## Ag$_2$WSe$_4$ [I$\bar{4}$2m]
rev-vdW-DF2 results
cell volume V: 373.7 Å³
number of formula units Z: 2

## TaMn2Pt9 [P4/mmm]
r2SCAN meta-GGA results
cell volume V (12 atoms): 182.6 Å³
volume per atom: 15.22 Å³

## PbGe$_3$Se$_4$ [Pm$\bar{3}$m]
r2SCAN+rVV10 results
volume of the unit cell: 191.5 Å³
number of atoms in the cell: 8

## Cu(O2)F [C2221]
r2SCAN+rVV10 results
cell volume V: 163.4 Å³
number of atoms in the cell: 16

## AlGaNAs [Pmm2]
r2SCAN meta-GGA results
volume of the unit cell (Z = 3): 192.6 Å³

## ZrCo$_3$ [Pm$\bar{3}$m]
r2SCAN meta-GGA results
unit-cell volume: 51.61 Å³
number of atoms in the cell: 4

## B$_4$P$_3$Sb [P3m1]
r2SCAN meta-GGA results
conventional cell volume (Z = 1): 105.6 Å³
volume per atom: 13.20 Å³

## Mn$_3$P [I4mm]
r2SCAN meta-GGA results
unit cell volume: 102.7 Å³
number of atoms in the cell: 8

## VRuFe$_2$ [P4/mmm]
revTPSS results
remark: doubtful
unit cell volume (4 atoms): 47.37 Å³

## Zn$_4$ZrSb$_2$As$_2$ [P4/mmm]
MACE-MPA-0 (machine-learned potential) results
cell volume (Z = 1): 205.6 Å³
volume per atom: 22.85 Å³

## platinum(IV) oxide (PtO$_2$) [Fd$\bar{3}$m]
HSE06 hybrid DFT results
unit cell volume: 658.6 Å³
number of atoms in the cell: 48

## HfNbAsP [P6$_3$mc]
r2SCAN meta-GGA results
unit cell volume: 143.3 Å³
number of atoms in the cell: 8

## CaZn2N2 [P-3m1]
RPBE results
conventional cell volume: 65.20 Å³
number of atoms in the cell: 5

## lutetium(III) oxide (Lu$_2$O$_3$) [P$\bar{3}$m1]
PW91 results
volume of the conventional unit cell: 62.16 Å³
number of formula units Z: 1
volume per atom: 12.43 Å³

## La$_2$Pd$_4$InSn$_3$ [P$\bar{4}$m2]
r2SCAN meta-GGA results
conventional cell volume (10 atoms): 227.3 Å³

## MoCr2 [Fd-3m]
r2SCAN meta-GGA results
cell volume: 310.1 Å³
number of formula units Z: 8
volume per atom: 12.92 Å³

## HfZr2N4 [Pnma]
HSE06 hybrid DFT results
unit cell volume: 341.0 Å³
number of formula units Z: 4

## Fe$_3$Cu$_3$Sb$_2$ [P$\bar{4}$m2]
r2SCAN meta-GGA results
unit-cell volume (Z = 1): 115.5 Å³

## LiYCdAs2 [P3m1]
HSE06 hybrid DFT results
unit cell volume: 110.3 Å³
number of formula units Z: 1

## Ba2AuN [P-3m1]
r2SCAN+rVV10 results
unit cell volume (4 atoms): 109.2 Å³

## Ca$_3$MnCuO$_5$ [Imm2]
AM05 results
unit cell volume: 244.6 Å³
number of atoms in the cell: 20

## NbWMo [I4mm]
GGA-PBEsol results
volume of the conventional unit cell (6 atoms): 96.57 Å³

## NaLiTaNbO6 [R3]
SevenNet-0 (machine-learned potential) results
cell volume (hexagonal axes): 355.3 Å³
number of formula units Z: 3

## ZnGe2SnO5 [P3m1]
DFT-LDA results
remark: doubtful: it relaxed to a cell whose proportions differ from the given one's by over 8%
conventional cell volume (9 atoms): 120.9 Å³